{"formula": "SrPaUS6", "sg": "P-31c, no. 163", "xc": "r2SCAN+rVV10", "nearest-neighbour U–S distance [Å]": 2.61, "nearest-neighbour Pa–S distance [Å]": 2.64, "nearest-neighbour Sr–S distance [Å]": 3.02}
{"formula": "Ba2BN2F", "sg": "Pnma, no. 62", "xc": "r2SCAN", "nearest-neighbour B–N distance [Å]": 1.34, "nearest-neighbour Ba–F distance [Å]": 2.63}
{"formula": "CaPd2Ga", "sg": "R-3m", "xc": "r2SCAN", "nearest-neighbour Pd–Ga distance [Å]": 2.58, "nearest-neighbour Ca–Pd distance [Å]": 2.95}
{"formula": "Sr13Al6Si8O", "sg": "C2/m, no. 12", "xc": "r2SCAN", "nearest-neighbour Sr–O distance [Å]": 2.42, "nearest-neighbour Al–Si distance [Å]": 2.46, "nearest-neighbour Sr–Si distance [Å]": 3.25, "nearest-neighbour Sr–Al distance [Å]": 3.28}
{"formula": "KYPaS4", "sg": "Imma", "xc": "r2SCAN+rVV10", "nearest-neighbour Pa–S distance [Å]": 2.73, "nearest-neighbour Y–S distance [Å]": 2.75, "nearest-neighbour K–S distance [Å]": 2.92}
{"formula": "ZrNbSn", "sg": "I4/mmm", "xc": "r2SCAN", "nearest-neighbour Nb–Nb distance [Å]": 2.86, "nearest-neighbour Zr–Sn distance [Å]": 2.92}
{"formula": "Ba2UO2(PO4)2", "sg": "C2/m, no. 12", "xc": "r2SCAN", "nearest-neighbour P–O distance [Å]": 1.52, "nearest-neighbour U–O distance [Å]": 1.79, "nearest-neighbour Ba–O distance [Å]": 2.66}
{"formula": "Cd3Te2S", "sg": "P3m1, no. 156", "xc": "r2SCAN+rVV10", "nearest-neighbour Cd–S distance [Å]": 2.53, "nearest-neighbour Cd–Te distance [Å]": 2.78}
{"formula": "Ba2LuO4", "sg": "I4/mmm, no. 139", "xc": "r2SCAN", "nearest-neighbour Lu–O distance [Å]": 2.14, "nearest-neighbour Ba–O distance [Å]": 2.58}
{"formula": "BaMg9Pt2", "sg": "I41/amd, no. 141", "xc": "r2SCAN", "nearest-neighbour Mg–Pt distance [Å]": 2.80, "nearest-neighbour Mg–Mg distance [Å]": 2.91, "nearest-neighbour Ba–Mg distance [Å]": 3.74}
{"formula": "Y2O2IBr", "sg": "P4mm, no. 99", "xc": "r2SCAN+rVV10", "nearest-neighbour Y–O distance [Å]": 2.23, "nearest-neighbour Y–Br distance [Å]": 3.19, "nearest-neighbour Y–I distance [Å]": 3.34}
{"formula": "Na4(AsO4)(OH)", "sg": "Pnma, no. 62", "xc": "r2SCAN", "nearest-neighbour H–O distance [Å]": 0.96, "nearest-neighbour As–O distance [Å]": 1.69, "nearest-neighbour Na–O distance [Å]": 2.30}
{"formula": "sodium ferric sulfate", "sg": "C2/m, no. 12", "xc": "r2SCAN+U", "nearest-neighbour S–O distance [Å]": 1.44, "nearest-neighbour Fe–O distance [Å]": 1.96, "nearest-neighbour Na–O distance [Å]": 2.38}
{"formula": "Ca2Rh3IrP4", "sg": "P-4m2", "xc": "r2SCAN", "nearest-neighbour Rh–P distance [Å]": 2.33, "nearest-neighbour Ir–P distance [Å]": 2.43, "nearest-neighbour Ca–P distance [Å]": 3.07}
{"formula": "SrMg30MnO32", "sg": "P4/mmm, no. 123", "xc": "r2SCAN+U", "nearest-neighbour Mg–O distance [Å]": 1.95, "nearest-neighbour Mn–O distance [Å]": 2.15, "nearest-neighbour Sr–O distance [Å]": 2.30}
{"formula": "CuSb", "sg": "Cmcm, no. 63", "xc": "r2SCAN", "nearest-neighbour Cu–Cu distance [Å]": 2.54, "nearest-neighbour Cu–Sb distance [Å]": 2.64}